DFT results

## Gd2O7Si2 (P2_1/c, monoclinic), Mg in an interstitial position (Mg_i)
r²SCAN results
remark: may include the filling of a band
Eb of one added Mg atom: -3.29 eV
voltage on addition of one Mg atom: -1.64 V